When LaAgSeSO8 [P3m1] is calculated with ωB97X (remark: doubtful: it includes the strain energy of another functional's geometry), the alloy formation enthalpy from the P3̄m1 parent compounds LaAgS₂O₈ and LaAgSe₂O₈ is 6.997 meV atom⁻¹.